{"formula": "HfZrAsP", "sg": "P-6m2", "xc": "r2SCAN meta-GGA", "elastic constant (C11) [GPa]": 215, "elastic constant (C12) [GPa]": 91.9, "elastic constant (C13) [GPa]": 99.4, "elastic constant (C33) [GPa]": 250, "elastic constant (C44) [GPa]": 127}
{"formula": "BaCoF5", "sg": "C2/m", "xc": "r2SCAN+U", "elastic constant (C44) [GPa]": 52.0, "elastic constant (C55) [GPa]": 26.7, "elastic constant (C66) [GPa]": 24.0, "elastic constant (C15) [GPa]": 18.1, "elastic constant (C25) [GPa]": -11.1, "elastic constant (C35) [GPa]": -13.5}